Computed values

With r²SCAN+rVV10, we obtain for NiV2Se4S2 (space group C2/m) an elastic modulus c46 of -2.2 GPa.